GaIr2Ca2Si in P4mm, tetragonal by PET-MAD-S 1.6 (machine-learned potential) -> unit cell volume (6 atoms) 123.4 Å³
GeTe (germanium telluride) in P6_3mc, hexagonal by DFT (LDA) -> unit cell volume 124.8 Å³, number of atoms in the cell 4
Al4Sb3As in Pm-3m by DFT (LDA) -> unit cell volume 171.9 Å³, number of formula units Z 1
Ni6Y12Ca in Im-3, cubic by DFT (r2SCAN) -> unit cell volume (Z = 2) 983.1 Å³